| Compound | Symmetry | Case | experiment | Functional | Remark | Result |
|---|---|---|---|---|---|---|
| Ce1 Cu1 Na1 Te3 | Cmcm, #63 | - | - | r2SCAN+rVV10 shifted to the HSE06 gap | - | refractive index at long wavelengths 3.15; electronic permittivity 9.95; refractive index at 589 nm 3.11; birefringence at long wavelengths 0.405; birefringence at 589 nm 0.055; onset of direct absorption at 1 per μm 1.40 eV |
| barite (barium sulfate) | - | - | - | r²SCAN | - | electron density of states mass 0.50 m_e; effective density of conduction states at 300 K 8.8e+18 per cm³; distance to the next conduction band 0.27 eV; hole mass 9.3 m_e; hole density of states mass 12 m_e; effective density of valence states at 300 K 1.1e+21 per cm³ |
| wurtzite CdSe | P63mc | N on Se's site | - | r2SCAN+rVV10 with HSE06 band edges | further charges may be stable | transition level above valence band (0/-1) 0.19 eV; transition level below conduction band (0/-1) 1.40 eV |
| Mg1 O8 Ti4 | F-43m, #216 | - | - | r2SCAN+U | - | electron density of states mass 1.7 m_e; effective density of conduction states at 300 K 5.8e+19 per cm³; distance to the next conduction band of its spin 0.09 eV; hole mass 6.9 m_e; hole density of states mass 7.5 m_e; effective density of valence states at 300 K 5.2e+20 per cm³ |
| Ba2 In3 Sr2 | R-3m, #166 | - | - | r²SCAN | - | plasma frequency 1.63 eV; rms Fermi velocity 2.94 ×10⁵ m/s; resistivity times mean free path 60.1 ×10⁻¹⁶ Ω m²; lowest plasma frequency 1.54 eV; highest plasma frequency 1.67 eV; resistivity times mean free path along best axis 55.9 ×10⁻¹⁶ Ω m² |
| Cs1 P1 S5 Zr1 | P-1, #2 | - | - | r2SCAN+rVV10 | - | field gradient Vzz (Cs) -2.61 ×10²¹ V/m²; field gradient's asymmetry (Cs) 0.24; quadrupole coupling size (Cs) 0.217 MHz; highest NQR line (Cs) 0.046 MHz; field gradient Vzz (Zr) 3.67 ×10²¹ V/m²; field gradient's asymmetry (Zr) 0.62 |
| La1 Te3 Y1 | Cmcm, #63 | for T = 300 K | - | r2SCAN+rVV10 | - | frequency below which heat is carried in 100 nm grains (50%) 63 cm-1; frequency below which heat is carried in 100 nm grains (90%) 142 cm-1 |
| Ag4 Sn4 Sr3 | Immm, #71 | - | - | r²SCAN | - | unscreened plasma energy of free electrons 3.99 eV; least unscreened plasma energy over polarisations 3.52 eV; lowest plasmon 11.03 eV; plasmonic quality −ε1/ε2 at 633 nm 0.04; sunlight absorbed by an opaque piece 47 %; daylight through a 10 nm film 40 % |
| rock-salt sodium bromide | - | -2% [110] uniaxial strain | unstrained NaBr (cubic, Fm-3m): density = 3.203 g/cm³ (298 K) | r²SCAN | - | density 3.310 g/cm³; mean distance to the nearest neighbour 2.947 Å; shortest distance from Na to its first shell of neighbours 2.947 Å; longest distance from Na to its first shell of neighbours 2.973 Å; mean transverse strain 0.472 % |
| Fe1 Mg6 O8 V1 | Cmmm, #65 | - | - | r2SCAN+U | - | energy above hull 64 meV/atom; density 4.13 g/cm³ |
| Mn2 Ni1 Pt9 | P4/mmm, #123 | - | - | r²SCAN | - | nearest neighbours (Ni–Pt) 2.73 Å; nearest neighbours (Pt–Pt) 2.73 Å; nearest neighbours (Mn–Pt) 2.75 Å |
| O12 Sc4 Ti3 | P1, #1 | - | - | r²SCAN | - | electron Frohlich coupling 4.02; electron polaron binding 347 meV; mean longitudinal polar phonon 81 meV |